DFT results

PET-OMat-S (machine-learned potential) predicts that NaAuBaTeSe (P2) has a unit cell volume (Z = 2) of 339.7 Å³.
r2SCAN meta-GGA predicts that Zr9S2 (I41/amd, #141) has a conventional cell volume of 1851 Å³, a number of atoms in the cell of 88 and a volume per atom of 21.03 Å³.
r²SCAN+rVV10 predicts that KSn2Br5 (I4/mcm, #140) has a conventional cell volume (32 atoms) of 984.6 Å³.
r²SCAN+U+rVV10 gives CuSO4·5H2O (P-1, #2) a unit cell volume (42 atoms) of 346.9 Å³.
r2SCAN meta-GGA gives β-lithium aluminide (Fd-3m, #227) a unit cell volume (16 atoms) of 255.2 Å³.
r2SCAN meta-GGA predicts that Mg2Ru12P7 (P-6, #174) has a unit cell volume of 290.4 Å³, a number of atoms in the cell of 21 and a volume per atom of 13.83 Å³.
DFT-LDA gives Ca2CdAs2 (Cmc21) a unit cell volume (20 atoms) of 473.1 Å³.
r²SCAN+U+rVV10 predicts that copper(II) selenate (CuSeO4) (P-1, #2) has a unit cell volume of 140.5 Å³ and a number of atoms in the cell of 12.